SiO2 in I4_1/amd, tetragonal / r²SCAN / lowest optical phonon at the zone centre (negative if imaginary) 355.3 cm⁻¹ / mean linear thermal expansion coefficient at 300 K 3.320 10⁻⁶/K / mean Grüneisen parameter at 300 K 0.919 / heat capacity at constant pressure at 300 K 42.12 J/(mol K) / entropy at 298.15 K 27.228 J/(mol K); vs experiment: SiO2 (alpha quartz, P3121): standard entropy = 41.84 J/(mol K); SiO2 (amorphous): linear thermal expansion coefficient = 0.5 10⁻⁶/K (298 K); SiO2 (quartz α): heat capacity = 44.43 J/(mol K); SiO2 (α, P3121): Grüneisen parameter = 0.7 (high-temperature limit, thermal expansion data)